Simulation summary

| Formula | Method | Remark | Result |
|---|---|---|---|
| calcium fluoride (111)/InGaO3(0001) junction | r2SCAN+rVV10 with HSE06 band edges | - | VBO (CaF2 relative to InGaO3) -2.84 eV; CBO (CaF2 relative to InGaO3) 3.36 eV |
| silver indium telluride (110)/zinc tin antimonide (110) junction | r2SCAN+rVV10 with dielectric-dependent hybrid r2SCAN band edges | not checked against measurements | VBO (AgInTe2 relative to ZnSnSb2) -0.57 eV; CBO (AgInTe2 relative to ZnSnSb2) 0.03 eV |